Simulation summary

According to r²SCAN, LiTlO2 (R-3m) has a density ρ of 8.49 g/cm3 and an E_coh of 3.57 eV atom⁻¹.
At the PBE+U level, FeCrO3 (R3c) shows a density ρ of 5.06 g/cm3. Measurements on FeCrO3 (R-3c) find a density of 5 g/cm³.
At the r²SCAN level, KSi2N3 (Cmc2_1) shows a density ρ of 3.40 g/cm3, a decomposition energy (negative if stable) of 21 meV per atom and an E_coh of 5.21 eV atom⁻¹.
According to GGA-PBE, AgBaSmSe3 (Cmcm) has a density ρ of 6.21 g/cm3.